When In$_7$La (Fm$\bar{3}$m, #225) is calculated with r²SCAN, the electrons per atom (filled shells, In 5p) is 1.7 and the band centre from the Fermi level (filled shells, In 5p) is -3.10 eV.